formula & symmetry & functional & result \\
\hline
ZrNbCuSi$_{2}$As$_{2}$ & P4/nmm, no. 129 & DFT (r2SCAN) & unit cell volume (14 atoms) 227.4 Å³ \\
Be$_{2}$GaC & R$\bar{3}$m, no. 166 & DFT (r2SCAN) & unit cell volume (hexagonal axes) 1391 Å³; number of atoms in the cell 144 \\
NiTi$_{2}$Mo$_{7}$S$_{18}$ & Cm, no. 8 & DFT (r2SCAN) & unit cell volume (56 atoms) 1034 Å³; volume per atom 18.47 Å³ \\
PbCaO2 & P-6m2 & MACE-MPA-0 (machine-learned potential) & unit cell volume (Z = 1) 64.72 Å³; volume per atom 16.18 Å³ \\
beta-strontium carbodiimide & R$\bar{3}$m, no. 166 & PET-OMat-S (machine-learned potential) & unit cell volume (hexagonal axes) 212.2 Å³; number of atoms in the cell 12 \\
trimolybdenum phosphide (Mo$_{3}$P) & I$\bar{4}$2m, no. 121 & DFT (r2SCAN) & unit cell volume 463.5 Å³; number of formula units Z 8 \\
Zr2B & C2/m & DFT (r2SCAN) & unit cell volume (Z = 4) 205.1 Å³ \\
Ir6In5B2 & P-62m & DFT (r2SCAN) & unit cell volume 215.5 Å³; number of formula units Z 1 \\
CsCl-type tin antimonide & - & DFT (r2SCAN) & unit cell volume (Z = 1) 53.89 Å³; volume per atom 26.95 Å³ \\
Sn$_{2}$S$_{2}$SeTe & P3m1, no. 156 & PBE+D3(BJ) & unit cell volume (6 atoms) 151.4 Å³ \\
Sc$_{6}$O$_{3}$N$_{2}$ & C2/m, no. 12 & SevenNet-l3i5 (machine-learned potential) & unit cell volume (22 atoms) 274.8 Å³ \\
Th2Ag & I4/mcm & DFT-PBEsol & unit cell volume 321.3 Å³; number of atoms in the cell 12 \\
ZrNiCu2 & Pnma & DFT (r2SCAN) & unit cell volume 450.2 Å³; number of formula units Z 8; volume per atom 14.07 Å³ \\
CaSnAs & P4/nmm, no. 129 & DFT (r2SCAN) & unit cell volume 162.8 Å³; number of formula units Z 2 \\
Ni9CdIn2 & P-3m1 & DFT (r2SCAN) & unit cell volume (Z = 1) 151.5 Å³; volume per atom 12.62 Å³ \\
cadmium diarsenide (CdAs$_{2}$) & I4$_{1}$22, no. 98 & CHGNet 0.3.0 (machine-learned potential) & unit cell volume 314.1 Å³; number of formula units Z 4; volume per atom 26.18 Å³ \\
NaLi$_{2}$BaYCd$_{2}$Sb$_{4}$ & P2$_{1}$/m, no. 11 & DFT (r2SCAN) & unit cell volume 608.3 Å³; number of formula units Z 2; volume per atom 27.65 Å³ \\
NiFe & P-6m2 & EAM (force field) & unit cell volume 22.61 Å³; number of formula units Z 1; volume per atom 11.31 Å³ \\
AuCd & Fm$\bar{3}$m, no. 225 & DFT (r2SCAN) & unit cell volume (8 atoms) 174.0 Å³; volume per atom 21.75 Å³ \\
Ru$_{2}$NiAl$_{3}$ & P4/mmm, no. 123 & DFT-PBEsol & unit cell volume (Z = 1) 76.53 Å³ \\
Cu5Sn & Cmmm & DFT-PBEsol & unit cell volume (Z = 2) 156.0 Å³; volume per atom 13.00 Å³ \\
NbSi$_{5}$C$_{6}$ & P3m1, no. 156 & DFT-PBE & unit cell volume (12 atoms) 133.5 Å³; volume per atom 11.12 Å³ \\
Bi$_{2}$HgF$_{8}$ & R$\bar{3}$m, no. 166 & DFT-PBEsol & unit cell volume (hexagonal axes) 439.9 Å³; number of formula units Z 3 \\
CaAg$_{2}$GeS$_{4}$ & I222, no. 23 & MACE-MPA-0+D3(BJ) (machine-learned potential) & unit cell volume (Z = 2) 331.5 Å³ \\
Hf$_{2}$BiAs & R$\bar{3}$m, no. 166 & SCAN+rVV10 & unit cell volume (hexagonal axes, 12 atoms) 263.3 Å³ \\
Hf$_{2}$TiN & Cmmm, no. 65 & PET-OMAD-S (machine-learned potential) & unit cell volume 128.1 Å³; number of atoms in the cell 8 \\
LiBrO$_{3}$·H$_{2}$O & P1, no. 1 & rev-vdW-DF2 & unit cell volume 91.52 Å³; number of formula units Z 1; volume per atom 11.44 Å³ \\
LiSrBi & Pnma, no. 62 & DFT (r2SCAN) & unit cell volume (Z = 4) 348.4 Å³ \\
CaRuIrAs$_{2}$ & I$\bar{4}$m2, no. 119 & hybrid DFT (HSE06) & unit cell volume (Z = 2) 186.0 Å³ \\
PdCdInZn & P4mm, no. 99 & MACE-MPA-0 (machine-learned potential) & unit cell volume 74.55 Å³; number of atoms in the cell 4 \\
TiSiC2 & P3m1 & DFT (r2SCAN) & unit cell volume 93.56 Å³; number of formula units Z 2 \\
Sc$_{2}$InGaO$_{6}$ & P$\bar{3}$m1, no. 164 & PET-MAD-S 1.6 (machine-learned potential) & unit cell volume (10 atoms) 121.6 Å³ \\